When V<sub>2</sub>MoAl (P4/mmm) is calculated with r²SCAN, the absorption cross section per particle volume (C<sub>abs</sub>/V) for a small sphere immersed in water, 400 to 700 nm is 9.1 μm²/μm³ and the absorption cross section per particle volume (C<sub>abs</sub>/V) for a small sphere immersed in water, 700 to 1350 nm is 4.1 μm²/μm³.

When RbPd<sub>2</sub>O<sub>3</sub> (R-3m) (absolute temperature 300 K) is calculated with r²SCAN, the median phonon mean free path for heat conduction is 18 nm, the median heat-carrier speed is 2.4 km s⁻¹ and the median phonon lifetime (heat-carrying modes) is 8.0 ps.

We ran r²SCAN on Sc5Rh6Cu (Immm) and found that its principal EFG component V<sub>zz</sub> at the Cu site is 0.33 ×10²¹ V/m², its Cu quadrupolar asymmetry parameter η<sub>Q</sub> is 0.90, its Cu quadrupolar coupling magnitude is 1.76 MHz and its position of the highest-frequency peak in the copper NQR spectrum is 0.991 MHz.

When RbNa3Ca4Br12 (Im-3) is calculated with r2SCAN + SOC, the magnitude of the valence-band spin splitting is 0.00 meV, the coefficient α of the SOC-induced valence-band spin splitting is 0.00 eV Å, the CB spin splitting is 0.00 meV and the SOC-induced spin-splitting parameter α (conduction band) is 0.00 eV Å.

We ran HSE on ordered Hf<sub>0.5</sub>ZrTi<sub>0.5</sub>SO<sub>3</sub> (C2) and found that its atomic volume is 17 Å3/atom.

We ran r²SCAN on AuSb (P63/mmc) and found that its ε<sub>2</sub>^inter(0.5 eV) is 40, its ε<sub>2</sub>^inter(0.75 eV) is 40, its ε<sub>2</sub>^inter(1 eV) is 23, its ε<sub>2</sub>^inter(1.25 eV) is 16, its ε<sub>2</sub>^inter(1.5 eV) is 17 and its ε<sub>2</sub>^inter(2 eV) is 17.

When Ca<sub>2</sub>As (I4/mmm) is calculated with HSE06 + SOC, the intrinsic electrical conductivity in the a direction divided by the relaxation time at 300 K is 0.0040 ×10¹⁸ per Ω m s, the intrinsic electrical conductivity in the a direction divided by the relaxation time at 600 K is 0.41 ×10¹⁸ per Ω m s, the intrinsic electrical conductivity in the a direction divided by the relaxation time at 900 K is 2.2 ×10¹⁸ per Ω m s, the c-axis electrical conductivity per relaxation time σ/τ of the undoped material at 300 K is 0.00081 ×10¹⁸ per Ω m s, the c-axis electrical conductivity per relaxation time σ/τ of the undoped material at 600 K is 0.060 ×10¹⁸ per Ω m s and the c-axis electrical conductivity per relaxation time σ/τ of the undoped material at 900 K is 0.26 ×10¹⁸ per Ω m s.

When CdAu<sub>2</sub>Br<sub>4</sub> (I-42m) is calculated with r2SCAN+rVV10 shifted to the HSE06 gap, the long-wavelength limit of the optical refractive index n<sub>∞</sub> is 2.19, the ε<sub>inf</sub> is 4.79, the real part of the complex refractive index at 589 nm is 2.35, the long-wavelength Δn is 0.052, the birefringence Δn at 589 nm is 0.114 and the E<sub>onset</sub> (direct absorption, α = 1/μm) is 1.69 eV.

When Fe<sub>3</sub>Si (P6<sub>3</sub>/mmc) is calculated with r²SCAN, the theoretical band gap E<sub>g</sub> is 0.0 eV. Experiment gives Fe3Si (Fm-3m) a band gap of 0 eV (metallic, no gap).

We ran r2SCAN+U on BaNiMo<sub>2</sub>O<sub>8</sub> (R-3) and found that its bulk modulus divided by modulus of rigidity is 1.78, its speed of sound (longitudinal) is 4.16 km s⁻¹, its transverse acoustic velocity is 2.36 km s⁻¹, its average elastic wave velocity v<sub>m</sub> is 2.62 km s⁻¹, its Debye temperature θ<sub>D</sub> is 322 K and its κ<sub>ph</sub>,min is 0.84 W/(m K).

When K<sub>2</sub>GeO<sub>2</sub>S (C2/m) is calculated with HSE, the theoretical minimum vertical gap between the valence and conduction bands is 4.30 eV and the theoretical band gap in the presence of spin-orbit coupling is 4.28 eV.

When Rb<sub>2</sub>PuTa<sub>2</sub>O<sub>7</sub> (I4/mmm) is calculated with r2SCAN+U, the lightness in the CIE L*a*b* color space is 36, the CIE a* is -3, the CIELAB b* is -4 and the chroma (C*<sub>ab</sub>) is 5.

When Rb4NaH5 (R-3m) is calculated with GGA-PBEsol, the Hill-averaged shear modulus G<sub>H</sub> is 7.50 GPa, the Hill-averaged Young's modulus is 19.00 GPa, the stiffness matrix element C11 is 20.45 GPa, the stiffness matrix element C12 is 11.49 GPa and the stiffness matrix element C13 is 7.75 GPa.

When a PtSe<sub>2</sub>/ZrSe<sub>2</sub> heterobilayer is calculated with r2SCAN+rVV10 with HSE06 band edges, the CBM of PtSe<sub>2</sub> relative to ZrSe<sub>2</sub> is 0.755 eV.

We ran r2SCAN + SOC on holes in Ag<sub>2</sub>HgSiSeS<sub>3</sub> (Cm) (remark: The undoped crystal's own electrons and holes change the coefficient by 10 μV/K or more up to 10¹⁸ per cm³ at 600 K and up to 10¹⁹ at 900 K, and the second set's often at heavier doping and lower temperature too. Those values, of which some even have their sign reversed, hang on the gap, and on giving electrons and holes the same relaxation time. r2SCAN usually makes a gap too narrow. HSE06 gives these bands a gap of 1.33 eV) and found that its peak relaxation-time-normalized power factor at 300 K is 10 ×10¹⁰ W/(m K² s), its peak relaxation-time-normalized power factor at 600 K is 22 ×10¹⁰ W/(m K² s) and its peak relaxation-time-normalized power factor at 900 K is 34 ×10¹⁰ W/(m K² s).

We ran r²SCAN on a neutral As vacancy (site 6 of 6) in InGaAl4As6 (Cm) (36-atom cell, from the pure elements) and found that its E<sub>form</sub> is 3.5 eV.